DFT results

According to LDA, BaMg5P4 (P-3m1) has a unit cell volume of 212.0 Å³ and a number of formula units Z of 1. According to GGA-PBEsol, BaSrTiO₄ (#107) has a unit cell volume (14 atoms) of 200.9 Å³ and a volume per atom of 14.35 Å³.